First-principles data

r²SCAN+SOC gives holes in RhBi2 in P-1 (remark: The undoped crystal's own electrons and holes change the coefficient by 10 μV/K or more up to 10²¹ per cm³ at 300 K, up to 10²¹ at 600 K and up to 10²¹ at 900 K, and the second set's often at heavier doping and lower temperature too. Those values hang on the overlap, and on giving electrons and holes the same relaxation time. HSE06 gives these bands no gap) a Seebeck coefficient S at T = 900 K and doping concentration 1e+18 cm⁻³ of 4 μV K⁻¹, a Seebeck coefficient S at T = 900 K and doping concentration 1e+19 cm⁻³ of 4 μV K⁻¹, a Seebeck coefficient S at T = 900 K and doping concentration 1e+20 cm⁻³ of 7 μV K⁻¹ and a Seebeck coefficient S at T = 900 K and doping concentration 1e+21 cm⁻³ of 31 μV K⁻¹. r²SCAN+SOC gives p-type carriers in ordered SiSe1.5S0.5 in Cm, monoclinic a Seebeck coefficient S at T = 900 K and doping concentration 1e+18 cm⁻³ of 744 μV K⁻¹, a Seebeck coefficient S at T = 900 K and doping concentration 1e+19 cm⁻³ of 546 μV K⁻¹, a Seebeck coefficient S at T = 900 K and doping concentration 1e+20 cm⁻³ of 348 μV K⁻¹ and a Seebeck coefficient S at T = 900 K and doping concentration 1e+21 cm⁻³ of 153 μV K⁻¹. r²SCAN+SOC gives p-type carriers in InO(OH) (indium oxide hydroxide) in Pmn21, orthorhombic a Seebeck coefficient S at T = 900 K and doping concentration 1e+18 cm⁻³ of 912 μV K⁻¹, a Seebeck coefficient S at T = 900 K and doping concentration 1e+19 cm⁻³ of 714 μV K⁻¹, a Seebeck coefficient S at T = 900 K and doping concentration 1e+20 cm⁻³ of 516 μV K⁻¹ and a Seebeck coefficient S at T = 900 K and doping concentration 1e+21 cm⁻³ of 321 μV K⁻¹. r²SCAN+SOC gives p-type carriers in Cu2HgSiSeS3 in Cm, monoclinic (remark: The undoped crystal's own electrons and holes change the coefficient by 10 μV/K or more up to 10¹⁸ per cm³ at 600 K and up to 10¹⁹ at 900 K, and the second set's often at heavier doping and lower temperature too. Those values, of which some even have their sign reversed, hang on the gap, and on giving electrons and holes the same relaxation time. r2SCAN usually makes a gap too narrow. HSE06 gives these bands a gap of 1.39 eV) a Seebeck coefficient S at T = 900 K and doping concentration 1e+18 cm⁻³ of -168 μV K⁻¹, a Seebeck coefficient S at T = 900 K and doping concentration 1e+19 cm⁻³ of 364 μV K⁻¹, a Seebeck coefficient S at T = 900 K and doping concentration 1e+20 cm⁻³ of 399 μV K⁻¹ and a Seebeck coefficient S at T = 900 K and doping concentration 1e+21 cm⁻³ of 213 μV K⁻¹. HSE06+SOC predicts that electrons in Na2Ba2B10O17(OH)2 in C2 has a Seebeck coefficient S at T = 900 K and doping concentration 1e+18 cm⁻³ of -580 μV K⁻¹, a Seebeck coefficient S at T = 900 K and doping concentration 1e+19 cm⁻³ of -383 μV K⁻¹, a Seebeck coefficient S at T = 900 K and doping concentration 1e+20 cm⁻³ of -194 μV K⁻¹ and a Seebeck coefficient S at T = 900 K and doping concentration 1e+21 cm⁻³ of -53 μV K⁻¹. HSE06+SOC gives p-type carriers in In4P6N12S in Cm, monoclinic a Seebeck coefficient S at T = 900 K and doping concentration 1e+18 cm⁻³ of 724 μV K⁻¹, a Seebeck coefficient S at T = 900 K and doping concentration 1e+19 cm⁻³ of 528 μV K⁻¹, a Seebeck coefficient S at T = 900 K and doping concentration 1e+20 cm⁻³ of 330 μV K⁻¹ and a Seebeck coefficient S at T = 900 K and doping concentration 1e+21 cm⁻³ of 127 μV K⁻¹. HSE06+SOC gives conduction-band electrons in LaY7O12 in C2/c, monoclinic a Seebeck coefficient S at T = 900 K and doping concentration 1e+18 cm⁻³ of -582 μV K⁻¹, a Seebeck coefficient S at T = 900 K and doping concentration 1e+19 cm⁻³ of -385 μV K⁻¹, a Seebeck coefficient S at T = 900 K and doping concentration 1e+20 cm⁻³ of -201 μV K⁻¹ and a Seebeck coefficient S at T = 900 K and doping concentration 1e+21 cm⁻³ of -71 μV K⁻¹. HSE06+SOC predicts that conduction-band electrons in Hg2Cd3SeS4 in I-4m2, tetragonal has a Seebeck coefficient S at T = 900 K and doping concentration 1e+18 cm⁻³ of -369 μV K⁻¹, a Seebeck coefficient S at T = 900 K and doping concentration 1e+19 cm⁻³ of -186 μV K⁻¹ and a Seebeck coefficient S at T = 900 K and doping concentration 1e+20 cm⁻³ of -62 μV K⁻¹. HSE06+SOC gives p-type carriers in CaNb2O3(PO4)2 in C2/c, monoclinic a Seebeck coefficient S at T = 900 K and doping concentration 1e+18 cm⁻³ of 804 μV K⁻¹, a Seebeck coefficient S at T = 900 K and doping concentration 1e+19 cm⁻³ of 606 μV K⁻¹, a Seebeck coefficient S at T = 900 K and doping concentration 1e+20 cm⁻³ of 408 μV K⁻¹ and a Seebeck coefficient S at T = 900 K and doping concentration 1e+21 cm⁻³ of 218 μV K⁻¹. HSE06+SOC gives p-type carriers in Mg2ZrSnO6 in R3, rhombohedral a Seebeck coefficient S at T = 900 K and doping concentration 1e+18 cm⁻³ of 912 μV K⁻¹, a Seebeck coefficient S at T = 900 K and doping concentration 1e+19 cm⁻³ of 714 μV K⁻¹, a Seebeck coefficient S at T = 900 K and doping concentration 1e+20 cm⁻³ of 516 μV K⁻¹ and a Seebeck coefficient S at T = 900 K and doping concentration 1e+21 cm⁻³ of 317 μV K⁻¹. r²SCAN+SOC predicts that holes in BaAlTaO5 in C2/c has a Seebeck coefficient S at T = 900 K and doping concentration 1e+18 cm⁻³ of 820 μV K⁻¹, a Seebeck coefficient S at T = 900 K and doping concentration 1e+19 cm⁻³ of 622 μV K⁻¹, a Seebeck coefficient S at T = 900 K and doping concentration 1e+20 cm⁻³ of 424 μV K⁻¹ and a Seebeck coefficient S at T = 900 K and doping concentration 1e+21 cm⁻³ of 226 μV K⁻¹. r²SCAN+SOC predicts that conduction-band electrons in La2MgSnO6 in R-3, rhombohedral has a Seebeck coefficient S at T = 900 K and doping concentration 1e+18 cm⁻³ of -865 μV K⁻¹, a Seebeck coefficient S at T = 900 K and doping concentration 1e+19 cm⁻³ of -667 μV K⁻¹, a Seebeck coefficient S at T = 900 K and doping concentration 1e+20 cm⁻³ of -469 μV K⁻¹ and a Seebeck coefficient S at T = 900 K and doping concentration 1e+21 cm⁻³ of -276 μV K⁻¹.